According to r²SCAN+rVV10, P4/mcc TaTe4(100) on R-3m SrCN2(01-12) (remark: this method failed a lab check: work of separation) has a W_sep of 0.324 J m-2.
At the r²SCAN+rVV10 level, RbCl(100) with a rhombohedral GeTe(11-20) overlayer, coincidence cell 2 shows a W_sep of 0.196 J m-2, a shortest nearest-neighbour distance across the interface of 3.52 Å and an interfacial dipole of 0.0673 eV.
At the r²SCAN+rVV10 level, PtS(001) with a SrS(100) overlayer, coincidence cell 2 shows a W_sep of 0.339 J m-2, a shortest nearest-neighbour distance across the interface of 3.12 Å and an interfacial dipole of -0.761 eV.
At the r²SCAN+rVV10 level, Si(100) with a SiS2(110) overlayer shows a W_sep of 0.237 J m-2, a shortest nearest-neighbour distance across the interface of 2.60 Å and an interfacial dipole of -0.729 eV.
According to r²SCAN+rVV10, BeTe(110) with a Ta2B(001) overlayer, coincidence cell 2 (remark: this method failed a lab check: work of separation) has a W_sep of 2.06 J m-2.
According to r²SCAN+rVV10, P4/mmm TiAl(001) on Fm-3m HgF2(111) (remark: this method failed a lab check: work of separation) has a W_sep of 5.26 J m-2.
According to r²SCAN+rVV10, hexagonal CdS(10-10) with a GaAs(111)B overlayer has a W_sep of 1.05 J m-2, a shortest nearest-neighbour distance across the interface of 2.34 Å and an interfacial dipole of -0.574 eV.
At the r²SCAN+rVV10 level, FePt(001) with a Mg(0001) overlayer, coincidence cell 4 shows a W_sep of 3.62 J m-2, a shortest nearest-neighbour distance across the interface of 2.59 Å and a contact potential difference of -1.35 eV.
At the r²SCAN+rVV10 level, YB4(100) with a 1T'-MoTe2(001) overlayer shows a W_sep of 0.859 J m-2, a shortest nearest-neighbour distance across the interface of 2.31 Å and a contact potential difference of 0.983 eV.
According to r²SCAN+rVV10, P2/c InTaO4(010) on Pmc21 AlGaN2(010) [wurtzite (10-10)] has a W_sep of 2.30 J m-2, a shortest nearest-neighbour distance across the interface of 1.92 Å and an interfacial dipole of -0.64 eV.
According to r²SCAN+rVV10, Be(0001) with an YB2(11-20) overlayer has a W_sep of 2.37 J m-2, a shortest nearest-neighbour distance across the interface of 2.02 Å and a contact potential difference of -2.39 eV.
According to r²SCAN+rVV10, ZrRh3(100) with a V(100) overlayer has a W_sep of 5.89 J m-2, a shortest nearest-neighbour distance across the interface of 2.37 Å and a contact potential difference of -0.770 eV.
At the r²SCAN+rVV10 level, KAs(001) with a KBr(100) overlayer shows a W_sep of 0.285 J m-2, a shortest nearest-neighbour distance across the interface of 3.10 Å and an interfacial dipole of 0.346 eV.
According to r²SCAN+rVV10, rhombohedral LaAlO3(0001) with a PtCoO2(0001) overlayer (remark: this method failed a lab check: work of separation) has a W_sep of 2.22 J m-2.
At the r²SCAN+rVV10 level, TiH2(101) with a Mo2C(010) overlayer shows a W_sep of 3.49 J m-2, a shortest nearest-neighbour distance across the interface of 1.82 Å and a contact potential difference of 0.250 eV.
According to r²SCAN+rVV10, HfW2(100) with a ThN(100) overlayer has a W_sep of 3.44 J m-2, a shortest nearest-neighbour distance across the interface of 2.08 Å and a contact potential difference of -1.56 eV.